Simulation summary

RbP<sub>3</sub>O<sub>8</sub> (P-3, no. 147) was studied in HSE06, where its calculated band gap equals 7.22 eV.

PdGaF<sub>5</sub> (Immm, no. 71) was studied in r2SCAN, where its mean field temperature equals 159 K and its Curie Weiss temperature equals -192 K.

BaHo2PdO5 (P4/mbm) (at 600 K) was studied in r2SCAN, where its frequency below which heat is carried in 100 nm grains (50%) equals 78 cm-1 and its frequency below which heat is carried in 100 nm grains (90%) equals 407 cm-1.

Ca<sub>2</sub>(CN<sub>2</sub>)F<sub>2</sub> (P-3m1, no. 164) was studied in r2SCAN+rVV10, where its density equals 2.69 g/cm³, its energy above competing phases equals 11 meV/atom and its cohesive energy equals 5.79 eV/atom.